Simulation summary

PON (I-43m)
functional: r2SCAN
ρ_calc: 1.85 g/cm3
energy relative to competing phases: 17 meV/atom
energy of cohesion: 4.94 eV atom⁻¹

Mg2CoV2O8 (#64)
functional: r²SCAN+U
valence band effective density of states Nv at 300 K: 1.5e+20 cm^-3
ΔE to next VB (same spin): 0.14 eV
energy separation between the spin-up and spin-down valence-band maxima: 0.29 eV

Rb2RhF6 (#164)
functional: r2SCAN
ΔE to next VB (same spin): 0.00 eV

TiV7O12 (P1), (100) surface, ending in O over 2 O and 4 V
functional: r2SCAN
WF: 4.2 eV

Ca6GaN5 (#193), electron carriers
functional: r²SCAN + spin-orbit coupling
remark: The undoped crystal's own electrons and holes change the coefficient by 10 μV/K or more up to 10¹⁸ per cm³ at 900 K, and the second set's often at heavier doping and lower temperature too. Those values hang on the gap, and on giving electrons and holes the same relaxation time. r2SCAN usually makes a gap too narrow
Seebeck coefficient α for a doping density of 1e+18/cm³ at 900 K: -509 μV K⁻¹
Seebeck coefficient α for a doping density of 1e+19/cm³ at 900 K: -326 μV K⁻¹
Seebeck coefficient α for a doping density of 1e+20/cm³ at 900 K: -150 μV K⁻¹

Cd3ZnO4 (P-43m), +0.5% biaxial strain in the (110) plane
functional: HSE06
min. optical phonon freq. at Γ (imag. as negative): 83.74 cm-1

Nb3SeIBr3Cl3 (#156)
functional: r²SCAN+rVV10
11 component of the elastic stiffness tensor in Voigt notation: 93.7 GPa
12 component of the elastic stiffness tensor in Voigt notation: 26.9 GPa
13 component of the elastic stiffness tensor in Voigt notation: 6.6 GPa
33 component of the elastic stiffness tensor in Voigt notation: 31.7 GPa
44 component of the elastic stiffness tensor in Voigt notation: 6.1 GPa
14 component of the elastic stiffness tensor in Voigt notation: 0.2 GPa

Cd6SeTe3S2 (#5)
functional: r2SCAN
electronic density of states near the Fermi level (within about 0.4 eV): 0.116 states/eV per atom

Ta2WZrSe8 (#156)
functional: r²SCAN+rVV10
min. optical phonon freq. at Γ (imag. as negative): 11.93 cm-1

PbMnCr2O8 (#12)
functional: r²SCAN+U
average Pb Bader charge: 1.58 e
average Mn Bader charge: 1.70 e
average Cr Bader charge: 2.19 e
average O Bader charge: -0.96 e

ScFeIn (#107)
functional: PET-OMat-S (machine-learned potential)
average volume per atom: 18 Å^3/atom

zircon-type bismuth vanadate, silicon substituting for vanadium, in the growth limit that most favours this defect
functional: r²SCAN with HSE06 band edges
remark: further charges may be stable
formation energy in the +1 charge state with the Fermi level at the valence band maximum: 2.36 eV
formation energy in the 0 charge state with the Fermi level at the valence band maximum: 1.75 eV
formation energy in the -1 charge state with the Fermi level at the valence band maximum: 2.13 eV

Li4IBr2Cl (#31)
functional: r²SCAN+rVV10
effective hole mass parallel to b: 3.0 m_0
c-axis hole effective mass: 7.5 m_0
hole effective mass along a: 8.4 m_0

Ba2InAlO5 (#74)
functional: r2SCAN
strongest IR peak position: 777 cm-1
integrated molar absorption coefficient of the strongest IR band: 884 km/mol
total integrated IR intensity: 6137 km/mol
maximum polar-mode LO frequency ωLO: 843 cm-1

FeAl (P4/mmm)
functional: r2SCAN
ρ_calc: 5.44 g/cm3
energy relative to competing phases: 45 meV/atom
energy of cohesion: 4.33 eV atom⁻¹
electronic DOS g(EF): 0.50 per eV per atom
experiment: FeAl (Pm-3m): density 5.56 g/cm³

CrNi5Sb (#123)
functional: r2SCAN
ωp: 3.24 eV
root mean square (RMS) electron velocity on the Fermi surface: 3.22 ×10⁵ m/s
electrical resistivity times electron MFP: 17.5 ×10⁻¹⁶ Ω m²
minimum plasma frequency: 2.93 eV
maximum Drude plasma frequency: 3.38 eV
best-axis ρλ: 16.2 ×10⁻¹⁶ Ω m²

SrHfSnS5 (#19)
functional: r2SCAN
average volume per atom: 26 Å^3/atom

K3SbSe4 (R3c)
functional: HSEsol
calculated min. direct gap: 2.47 eV
calculated Eg (with SOC): 2.41 eV
ρ_calc: 3.64 g/cm3
energy relative to competing phases: -30 meV/atom

Ag7Sn (#225)
functional: PBEsol
min. optical phonon freq. at Γ (imag. as negative): 68.26 cm-1

In4Ga3P3As4 (#160), at p = 1.5 GPa
functional: HSE06
lattice parameter a: 4.094 Å
lattice constant c: 70.50 Å
ρ_calc: 5.165 g/cm3
average nearest-neighbor distance: 2.467 Å
minimum first-shell distance around As: 2.433 Å
maximum first-shell bond length around arsenic: 2.625 Å

niobium monoxide (NbO) (#221), calculated at 600 K
functional: r2SCAN
remark: metallic, and in good metals electrons carry most of the heat; by r2SCAN, their part is 40 W/(m K) at 300 K; the lattice part leaves out scattering by electrons, so may be too high
lattice thermal conductivity κL: 17 W/(m K)
monoisotopic lattice thermal conductivity: 17 W/(m K)
κL at 100 nm grain size: 13 W/(m K)
lattice heat diffusivity: 5.4 mm²/s
heat capacity at constant volume (Cv): 3.12 MJ/(m³ K)
Cv-weighted anharmonic phonon linewidth as % of frequency: 0.98

Mg2VF6 (#136)
functional: r²SCAN+U shifted to the HSE06 gap
absorption threshold for vertical transitions at α = 1 μm⁻¹: 7.69 eV
calculated onset–gap separation (E_onset − E_gap): 3.80 eV
absorption threshold for vertical transitions at α = 10 μm⁻¹: 9.62 eV
coefficient of direct absorption for 589 nm light: 0.00 per μm
maximum theoretical PV efficiency for a 0.5-micrometer-thick absorber (direct absorption only): 0.0 %

La3Ti2O4N3 (#119)
functional: r2SCAN
calculated min. direct gap: 1.39 eV

C8H24N6NiO4 (#2)
functional: r²SCAN+rVV10
net magnetization: 0.0 μ_B/atom

LaIrPdSn2 (#129)
functional: r2SCAN
average volume of lanthanum atoms by Bader partitioning: 22.6 Å3
average volume of iridium atoms by Bader partitioning: 23.5 Å3
average volume of palladium atoms by Bader partitioning: 23.0 Å3
average volume of tin atoms by Bader partitioning: 20.9 Å3

KNaLi2(SO4)2 (#19)
functional: r2SCAN
energy separation ΔE to the next valence band: 0.00 eV

NdCr2Fe2Al8 (#69), double counting: fixed, bands: pbesol, kelvin: 600
functional: PBEsol+DMFT at 600 K with a fixed double counting
remark: 4f levels left out
magnetic-ion PDOS normalized to the total DOS at the poorer DMFT gap edge (0 when the gap is absent or determined by a wide band): 0.00 %

BiScWO6 (P-31c)
functional: r2SCAN
Sc NQCC (absolute value): 8.90 MHz
max. NQR freq. (Sc): 1.91 MHz
W-site Vzz: 5.87 ×10²¹ V/m²
W quadrupolar asymmetry parameter ηQ: 0.00
O-site Vzz: 3.62 ×10²¹ V/m²
O quadrupolar asymmetry parameter ηQ: 0.19

silver tetrachloroaurate (AgAuCl4) (#15), gold vacancy
functional: r²SCAN+rVV10 with HSE06 band edges
remark: further charges may be stable
trap level Et − Ev (+/0): 0.39 eV
trap depth Ec − Et (+/0): 1.38 eV
trap level Et − Ev (0/-): 1.12 eV
trap depth Ec − Et (0/-): 0.65 eV

Cr3Ru13Si16 (R3)
functional: r2SCAN
incompressibility: 214 GPa

CaMn3O5 (#11)
functional: r²SCAN+U
46 component of the elastic stiffness tensor in Voigt notation: -5.8 GPa

antifluorite sodium oxide
functional: HSE06
calculated direct band gap: 3.542 eV